Calculated properties

formula & symmetry & functional & remark & result \\
\hline
InCu$_3$O$_2$ & #3 & PBE & - & unit cell volume (Z = 2) 193.9 Å³ \\
Sr$_2$HfPbO$_6$ & #38 & LDA & - & volume of the conventional unit cell 282.3 Å³; number of atoms in the cell 20 \\
Pt4GeSi3 & Pm & PBE & - & volume of the unit cell 126.5 Å³; number of atoms in the cell 8 \\
LiBeSb & #186 & r2SCAN & - & volume of the unit cell (Z = 2) 101.5 Å³ \\
zinc-blende CdS & - & PBEsol & - & unit cell volume 198.6 Å³; number of atoms in the cell 8; volume per atom 24.83 Å³ \\
CaPtGa & #62 & r2SCAN & - & unit cell volume (12 atoms) 237.6 Å³ \\
Th3CmO8 & R-3m & r2SCAN & - & unit cell volume (hexagonal axes, 36 atoms) 515.5 Å³ \\
InGa4AlSb6 & Pmm2 & MS0 & - & unit cell volume 359.3 Å³; number of formula units Z 1 \\
Mg2Co3Ni3C2 & P-4m2 & PBEsol & - & unit cell volume (10 atoms) 105.5 Å³ \\
Zr2TaNb6Pb & Pmma & PBEsol & - & conventional cell volume 760.8 Å³; number of formula units Z 4 \\
NaInO$_2$ & #166 & HSE06 & - & unit cell volume (hexagonal axes, 12 atoms) 148.8 Å³ \\
HoPtSi & Pnma & r2SCAN & - & cell volume (Z = 4) 219.7 Å³ \\
RbMnScF$_6$ & #46 & r2SCAN & - & cell volume V 643.7 Å³; number of atoms in the cell 36; volume per atom 17.88 Å³ \\
Li$_3$ScO$_3$ & #8 & r2SCAN & - & unit cell volume (Z = 4) 261.8 Å³ \\
TiO2-II & Pbcn & CHGNet 0.3.0 (machine-learned potential) & - & volume of the unit cell (Z = 4) 126.6 Å³ \\
W$_9$Si & #131 & r2SCAN & - & unit cell volume 628.4 Å³; number of atoms in the cell 40; volume per atom 15.71 Å³ \\
CdV$_2$O$_4$ & #88 & PBE+U & - & conventional cell volume (28 atoms) 347.8 Å³; volume per atom 12.42 Å³ \\
Sr$_4$FeSe$_5$ & #129 & r2SCAN & - & unit-cell volume (Z = 2) 592.8 Å³ \\
Tl3FeCl5 & I4/mcm & PBE & - & conventional cell volume (Z = 4) 1092 Å³ \\
Co$_2$NiCu$_2$ & #166 & r2SCAN & - & volume of the conventional unit cell (hexagonal axes, Z = 3) 165.1 Å³ \\
SrCd$_2$Ag & #123 & PET-OMat-S (machine-learned potential) & - & volume of the conventional unit cell (Z = 1) 104.6 Å³ \\
PbAl$_2$O$_4$ & #40 & SevenNet-l3i5 (machine-learned potential) & - & cell volume (Z = 4) 412.0 Å³ \\
C$_6$H$_8$N$_8$O$_8$ & #12 & r2SCAN+D3(BJ) & - & cell volume V 560.5 Å³; number of formula units Z 2 \\
Hf$_3$Zr$_2$In$_3$ & #71 & r2SCAN & - & unit cell volume (Z = 2) 350.2 Å³ \\
RbKAg2Te2 & P-3m1 & PBEsol & - & conventional cell volume 192.8 Å³; number of atoms in the cell 6 \\
CrNiSn & #216 & MS-PBEl & not the ground state; doubtful & unit cell volume 204.6 Å³; number of atoms in the cell 12 \\
Eu$_2$ZnGe$_2$O$_7$ & #113 & PBE+U & - & unit cell volume 368.9 Å³; number of formula units Z 2 \\
SiGe & Imm2 & r2SCAN+rVV10 & - & unit cell volume (8 atoms) 178.9 Å³ \\
TiSiC2 & P63mc & PET-OMat-S (machine-learned potential) & - & unit cell volume (Z = 2) 95.42 Å³; volume per atom 11.93 Å³ \\
La$_2$YFe$_3$Si$_6$ & #12 & r2SCAN & - & volume of the conventional unit cell (24 atoms) 419.9 Å³; volume per atom 17.50 Å³ \\
NiSn & #194 & BEEF-vdW & - & cell volume (4 atoms) 71.64 Å³ \\
Al3PAsSb & Imm2 & r2SCAN & - & volume of the unit cell (12 atoms) 288.7 Å³; volume per atom 24.06 Å³ \\